Calculated properties

## alpha-yttrium sulfide fluoride, valence-band holes
r²SCAN+SOC results
Seebeck coefficient S at T = 900 K and doping concentration 1e+18 cm⁻³: 746 μV/K
Seebeck coefficient S at T = 900 K and doping concentration 1e+19 cm⁻³: 549 μV/K
Seebeck coefficient S at T = 900 K and doping concentration 1e+20 cm⁻³: 354 μV/K
Seebeck coefficient S at T = 900 K and doping concentration 1e+21 cm⁻³: 184 μV/K

## Ca5GeSb2 in Pnma
r²SCAN+rVV10 results
atomic volume: 29.9 Å^3/atom

## Cu4As6N12O in I-43m, #217
MACE-MPA-0 (machine-learned potential) results
atomic volume: 12.7 Å^3/atom

## Er3Si5/N-terminated diamond(111) contact
r2SCAN results
interfacial energy σ: 2.78 J/m^2